zirconium diselenide (ZrSe2) in P6_3/mmc, no. 194 | r2SCAN+D3(BJ) | unit cell volume 153.6 Å³ | number of atoms in the cell 6 | volume per atom 25.60 Å³
CoB in Cmcm | DFT (PBEsol) | conventional cell volume (Z = 4) 60.66 Å³
BaO6SrTeZn in F-43m, no. 216 | r2SCAN meta-GGA | cell volume V 521.6 Å³ | number of atoms in the cell 40 | volume per atom 13.04 Å³
K9Te18Ti8Zr in C2, no. 5 | r2SCAN meta-GGA | conventional cell volume 2222 Å³ | number of formula units Z 2
CsKO6Ta2 in Fm-3m, no. 225 | r2SCAN meta-GGA | unit cell volume 535.2 Å³ | number of formula units Z 4
Al3Pd2Pt in P4/mmm, no. 123 | r2SCAN meta-GGA | volume of the conventional unit cell (Z = 1) 85.68 Å³ | volume per atom 14.28 Å³
AsP3 in P-3m1, no. 164 | HSE06+D3(BJ) (remark: doubtful: it relaxed to a cell whose proportions differ from the given one's by over 8%) | unit cell volume (8 atoms) 151.4 Å³
L21-AlNi2Ti | DFT (PBEsol) | volume of the conventional unit cell (16 atoms) 197.8 Å³ | volume per atom 12.36 Å³
AsMnV in P4/nmm, no. 129 | DFT (PBE) (remark: doubtful) | volume of the conventional unit cell (6 atoms) 80.39 Å³ | volume per atom 13.40 Å³
Ba2CuMg in R3m, no. 160 | HSE06 hybrid DFT | volume of the conventional unit cell (hexagonal axes, Z = 3) 518.0 Å³
Mg2Se4Sn in Pnma, no. 62 | r2SCAN+rVV10 | volume of the unit cell 697.8 Å³ | number of formula units Z 4
LaFeGa2O6 in I-42m | DFT (PBEsol) | cell volume 215.3 Å³ | number of atoms in the cell 20